Simulation summary

Sr2MgPuO6 (P21/c) | r²SCAN+U | ΔE_f: -3.0 eV/atom